Calculated properties

Pt2IrGa [P4/nmm] | DFT (r2SCAN) | unit cell volume (Z = 2) 117.4 Å³
Sr$_2$Bi$_2$O$_4$BrCl [No. 38] | PET-MAD-S 1.6 (machine-learned potential) | unit cell volume 414.8 Å³ | number of atoms in the cell 20 | volume per atom 20.74 Å³
TlAlSi$_2$As$_4$ [No. 46] | r2SCAN+rVV10 | unit cell volume (Z = 4) 881.0 Å³
CaTa2O6 [C2/m] | DFT (PBEsol) | unit cell volume (Z = 2) 245.9 Å³
tetragonal In2TiMoO6 (indium titanium molybdenum oxide) [P4/mmm] | DFT (PBE) | unit cell volume 124.9 Å³ | number of atoms in the cell 10
TlAgCd$_2$As$_2$S$_6$ [No. 121] | r2SCAN+rVV10 | unit cell volume (48 atoms) 1161 Å³
Fe$_2$MnB$_2$ [No. 127] | DFT (r2SCAN) (remark: doubtful) | unit cell volume 89.43 Å³ | number of formula units Z 2 | volume per atom 8.943 Å³
Sc$_3$Ti$_5$C$_8$ [No. 166] | DFT (PBEsol) | unit cell volume (hexagonal axes) 515.6 Å³ | number of formula units Z 3
Sc$_4$ZrAg$_5$ [No. 123] | PET-OMat-S (machine-learned potential) | unit cell volume 203.2 Å³ | number of atoms in the cell 10
ScRhGe [No. 189] | DFT (r2SCAN) | unit cell volume 147.6 Å³ | number of formula units Z 3 | volume per atom 16.40 Å³
HfSnO$_4$ [No. 141] | DFT (PBEsol) | unit cell volume (Z = 4) 310.3 Å³
hexagonal intermetallic LaScCu4 [P6/mmm] | r2SCAN+rVV10 | unit cell volume 106.4 Å³ | number of atoms in the cell 6
chromium disilicide [No. 123] | hybrid DFT (HSE06) (remark: not the ground state) | unit cell volume 40.40 Å³ | number of formula units Z 1 | volume per atom 13.47 Å³
CdRhCl6 [R-3] | DFT (PBEsol) | unit cell volume (hexagonal axes, 24 atoms) 521.6 Å³
TaVN [No. 164] | OFR2 | unit cell volume (Z = 2) 71.20 Å³ | volume per atom 11.87 Å³
MgZr2Ir3 [P4/mmm] | hybrid DFT (HSE06) | unit cell volume (6 atoms) 101.1 Å³
LiSb$_3$O$_4$Br$_2$ [No. 38] | DFT (r2SCAN) | unit cell volume 352.6 Å³ | number of formula units Z 2 | volume per atom 17.63 Å³
zinc-blende scandium nitride | MACE-MPA-0 (machine-learned potential) | unit cell volume 117.8 Å³ | number of atoms in the cell 8
Ba$_5$N$_2$S$_2$ [No. 12] | DFT (r2SCAN) | unit cell volume 540.2 Å³ | number of atoms in the cell 18
RbY$_2$InS$_4$ [No. 187] | DFT (PBEsol) | unit cell volume 203.4 Å³ | number of atoms in the cell 8
RbCuInN2 [P-4m2] | PET-OMat-S (machine-learned potential) | unit cell volume (Z = 1) 101.4 Å³
CeNi$_4$Zn [No. 187] | DFT (r2SCAN) | unit cell volume (6 atoms) 83.88 Å³ | volume per atom 13.98 Å³
L12 Pd3Sn [Pm-3m] | DFT (PBEsol) | unit cell volume 62.76 Å³ | number of formula units Z 1 | volume per atom 15.69 Å³
NbPt [No. 221] | DFT (r2SCAN) | unit cell volume 33.81 Å³ | number of formula units Z 1 | volume per atom 16.91 Å³